Within r²SCAN+rVV10, glassy Si0.61Zr0.39O2 (remark: a learned potential made the glass; this method failed its lab check; its conductivities tend to be low) is found to have a Allen-Feldman thermal conductivity (600 K) of 0.889 W/(m K).

Within r²SCAN+rVV10, amorphous Ga24Sb9Se67 (remark: a learned potential made the glass; this method failed its lab check; its conductivities tend to be low) is found to have a Allen-Feldman thermal conductivity (600 K) of 0.172 W/(m K).